Task: estimate the r²SCAN result for orthorhombic VSnCuS4 (Imma).
Answer: Vzz at the V nucleus -6.85 ×10²¹ V/m², asymmetry parameter of the electric field gradient at V 0.47, size of the V NMR quadrupolar coupling CQ 8.62 MHz and highest V NQR frequency 1.80 MHz

Q: What does r²SCAN give for orthorhombic AlAgMg2 (Cmcm) (remark: elastically unstable)?
A: The density is 4.03 g/cm³.

Q: What does r²SCAN with HSE06 band edges give for La on Sr's site in SrWO4 (P4/nbm) (in the growth that favours it most) (remark: further charges may be stable)?
A: The midgap formation energy is -0.96 eV.

Q: What does r²SCAN give for tetragonal AuPtSr2N (P4/mmm)?
A: The DOS(EF) (with SOC) is 0.38 per eV per atom.